compound & symmetry & case & theory & result \\
\hline
HfSnS$_{4}$ & P3m1, #156 & -0.75% biaxial strain in the (0001) plane & MACE-MPA-0+D3(BJ) (machine-learned potential) & elastic strain energy 1.406 meV/atom; average in-plane stress (tensile positive) -1.399 GPa \\
Al$_{3}$PAsSb & P3m1, #156 & +1.6% biaxial strain in the (11-20) plane & DFT (PBEsol) & elastic strain energy 5.218 meV/atom; average in-plane stress (tensile positive) 2.182 GPa \\
beta-Ga2O3 & C2/m & -2.4% uniaxial strain along [100], other dimensions held & r2SCAN meta-GGA & elastic strain energy 4.877 meV/atom; longitudinal stress in uniaxial tension (+) or compression (−) -5.926 GPa \\
Al$_{2}$GaPAs$_{2}$ & Imm2, #44 & +6.75% shear strain between [100] and [001] & PET-OMat-S (machine-learned potential) & elastic strain energy 17.58 meV/atom; shear stress component 3.676 GPa \\
bismuth arsenate & I4$_{1}$/a, #88 & -1% biaxial strain in the (110) plane & PET-OMat-S (machine-learned potential) & elastic strain energy 1.486 meV/atom; average in-plane stress (tensile positive) -1.891 GPa \\
Zn2Sn2As3Sb & C2 & -2.4% biaxial strain in the (001) plane, other dimensions held & PET-MAD-S 1.6 (machine-learned potential) & elastic strain energy 13.14 meV/atom; average in-plane stress (tensile positive) -3.454 GPa \\
Hg$_{3}$In$_{3}$As$_{2}$PSe$_{3}$ & Cm, #8 & +4.5% biaxial strain in the (010) plane, other dimensions held & r2SCAN meta-GGA & elastic strain energy 41.49 meV/atom; average in-plane stress (tensile positive) 4.702 GPa \\
tetraarsenic triselenide & R-3m, #166 & +1.5% uniaxial strain along [1-100] & rev-vdW-DF2 & elastic strain energy 1.113 meV/atom; longitudinal stress in uniaxial tension (+) or compression (−) 1.107 GPa \\